Calculated properties

crystal & symmetry & method & magnetic moment [μB/atom] \\
\hline
GdCu$_8$Mg$_3$Si$_4$PTe$_3$Se$_{12}$ & Pm & HSEsol & 0.00 \\
RbNpS3 & Pm-3m & r²SCAN+rVV10 & 0.40 \\
SrCo2GeO6 & R-3 & r²SCAN+U & 0.00 \\
YbGeF$_6$ & R$\bar{3}$ & DFT-r2SCAN & 0.00 \\
Pr2GeBr2 & P-3m1 & r²SCAN+D3(BJ) & 0.89 \\
Cs$_3$Y$_3$NpSe$_8$ & R$\bar{3}$m & r²SCAN+rVV10 & 0.20 \\
Ti$_2$CN & R$\bar{3}$m & DFT-r2SCAN & 0.00 \\
LiCu$_3$Bi$_8$Te$_2$ & R3m & r²SCAN+rVV10 & 0.00 \\